Crystal & Space group & Case & Method & Remark & Relaxation energy (electron capture at charge +2) [eV] & Mean phonon energy (electron capture at charge +2) [meV] & Lower bound on the Huang Rhys factor (electron capture at charge +2) \\
\hline
Au₃SbS₃ & R3c & S vacancy (V_S) & r²SCAN with HSE06 band edges & further charges may be stable & 0.27 & 15 & 18.5 \\